First-principles data

BLYP gives ReNbS4 (P-3m1) (remark: doubtful: the smearing may have much effect on the result) a magnetic moment of 0.00 μB/formula unit. r2SCAN gives NiCoCa2Ge4 (Amm2) a magnetic moment of 0.00 μB/formula unit. r2SCAN+rVV10 predicts that TaCo4Al3 (I4/mmm) has a magnetic moment of 2.26 μB/formula unit. PBE predicts that NiTmB2 (Pnma) (remark: 4f moments left out) has a magnetic moment of 0.00 μB/formula unit. r2SCAN predicts that VTaTi2N6 (P4mm) (remark: the magnetic order is undecided) has a magnetic moment of 0.28 μB/formula unit. WC predicts that Ga2Co2S5 (P63/mmc) (remark: another spin order may be lower) has a magnetic moment of 1.96 μB/formula unit. HSE06+D3 gives HgAg2SiSe3S (Cm) a magnetic moment of 0.00 μB/formula unit. r2SCAN gives PdCa8Ba (P-31m) a magnetic moment of 1.21 μB/formula unit.